PBE predicts that the thulium iridium platinum boride TmIrPt2B (P4mm, tetragonal) has a unit cell volume (Z = 1) of 78.10 Å³ and a volume per atom of 15.62 Å³.

PBE predicts that the Nb-Mo compound NbMo2 (P-3m1, trigonal) has a unit cell volume (3 atoms) of 49.28 Å³ and a volume per atom of 16.43 Å³.

PET-OMat-S (machine-learned potential) predicts that lead chloride (Fm-3m, cubic) has a unit cell volume of 352.3 Å³ and a number of atoms in the cell of 12.

r2SCAN predicts that CSi3 (P3m1) has a unit cell volume (Z = 3) of 177.0 Å³.